DFT results

Calculations on MnGdTlS<sub>3</sub> (space group #63) with r2SCAN+rVV10 yield an unsigned on-site spin magnetic moment (Gd, w/ SOC) of 6.94 μB and an unsigned on-site spin magnetic moment (Mn, w/ SOC) of 3.97 μB.
With r2SCAN+rVV10 with HSE06 band edges, we obtain for Ca<sub>3</sub>VN<sub>3</sub> (001) covered by AlGaAs<sub>2</sub> (100) [zincblende (110)] a valence band step from Ca<sub>3</sub>VN<sub>3</sub> to AlGaAs<sub>2</sub> of 0.49 eV and a conduction band step from Ca<sub>3</sub>VN<sub>3</sub> to AlGaAs<sub>2</sub> of 0.33 eV.
Calculations on 4H-SiC covered by a-Hf<sub>0.8</sub>Ti<sub>0.2</sub>O<sub>2</sub> with r2SCAN with hybrid band edges (remark: a learned potential made the glass) yield a hole tunneling barrier of 2.04 eV.
With derived from G0W0@HSE06, we obtain for Al<sub>4</sub>GaSb<sub>5</sub> (space group #44) a one-shot GW bandgap correction ΔE<sub>g</sub> on top of HSE06 of 0.27 eV.